Task: estimate the LAK result for Cs2Al2As2O7 in Imm2 (remark: doubtful: it includes the strain energy of another functional's geometry).
Answer: formation enthalpy -2.40 eV atom⁻¹

Q: What does r²SCAN give for tetragonal In<sub>2</sub>Ag<sub>4</sub>Gd in No. 139?
A: The formation enthalpy is -0.19 eV atom⁻¹.

Q: What does rev-vdW-DF2 give for GeH2Br2 in C2/c?
A: The computed minimum direct band gap is 3.66 eV.

Task: estimate the r²SCAN result for glaserite-type V<sub>2</sub>LuK<sub>3</sub>O<sub>8</sub>.
Answer: formation enthalpy -2.80 eV atom⁻¹

Q: What does GGA-PBEsol give for Ba4CaIn2Sb in I4/mcm?
A: The magnetic moment per atom is 0.07 Bohr magnetons per atom.

Task: estimate the rVV10 result for a sheet of CdFeBr4 in C2/m (1 layer).
Answer: energy of cleavage 0.27 J m-2

Task: estimate the PBE+D3(BJ) result for a nanosheet of trigonal Ga<sub>2</sub>TeSe in No. 164 (1 layer).
Answer: energy of cleavage 0.31 J m-2

Q: What does r²SCAN give for rhombohedral Sr<sub>2</sub>Li<sub>17</sub> in No. 166?
A: The ρ is 1.02 g/cm^3, the E<sub>hull</sub> (compound itself excluded from the hull) is 5 meV atom⁻¹, the E<sub>coh</sub> per atom is 1.60 eV atom⁻¹ and the electronic DOS g(E<sub>F</sub>) is 0.55 per eV per atom.